Simulation summary

crystal	symmetry	theory	result
Zn3BaFr2F12	R-3m	r2SCAN	5d-projected local density of states at the Fermi level per eV per barium atom 0.009; 3d-projected local density of states at the Fermi level per eV per zinc atom 0.42; 2p-projected local density of states at the Fermi level per eV per fluorine atom 0.24
Zn4Ni5Fe	P4/mmm	r2SCAN	3d-projected local density of states at the Fermi level per eV per iron atom 0.69; 3d-projected local density of states at the Fermi level per eV per nickel atom 0.33; 3d-projected local density of states at the Fermi level per eV per zinc atom 0.009
Ag3RhF8	C222	r2SCAN	4d-projected local density of states at the Fermi level per eV per silver atom 0.23; 4d-projected local density of states at the Fermi level per eV per rhodium atom 1.27; 2p-projected local density of states at the Fermi level per eV per fluorine atom 0.12
PuSrGe	P4/nmm	r2SCAN	4d-projected local density of states at the Fermi level per eV per strontium atom 0.28; 6d-projected local density of states at the Fermi level per eV per plutonium atom 0.46; 5f-projected local density of states at the Fermi level per eV per plutonium atom 1.96; 4s-projected local density of states at the Fermi level per eV per germanium atom 0.017; 4p-projected local density of states at the Fermi level per eV per germanium atom 0.24
AlMnV6	Pm-3	r2SCAN	3d-projected local density of states at the Fermi level per eV per vanadium atom 0.53; 3d-projected local density of states at the Fermi level per eV per manganese atom 0.33; 3p-projected local density of states at the Fermi level per eV per aluminum atom 0.064
Ca2Rh4AuSb3	P-4m2	r2SCAN	3d-projected local density of states at the Fermi level per eV per calcium atom 0.34; 4d-projected local density of states at the Fermi level per eV per rhodium atom 0.63; 5d-projected local density of states at the Fermi level per eV per gold atom 0.19; 5s-projected local density of states at the Fermi level per eV per antimony atom 0.043; 5p-projected local density of states at the Fermi level per eV per antimony atom 0.53
Co6CaP4	P-6m2	r2SCAN	3d-projected local density of states at the Fermi level per eV per calcium atom 0.14; 3d-projected local density of states at the Fermi level per eV per cobalt atom 0.53; 3p-projected local density of states at the Fermi level per eV per phosphorus atom 0.18
CoUSi2	Cmcm	r2SCAN	6d-projected local density of states at the Fermi level per eV per uranium atom 0.30; 5f-projected local density of states at the Fermi level per eV per uranium atom 1.25; 3d-projected local density of states at the Fermi level per eV per cobalt atom 0.50; 3p-projected local density of states at the Fermi level per eV per silicon atom 0.12